First-principles data

[DFT-r2SCAN] GaZn2Mg8 (space group C2/m): R at λ = 450 nm = 83 %, R at λ = 550 nm = 82 %, R at λ = 633 nm = 80 %, R at λ = 650 nm = 80 %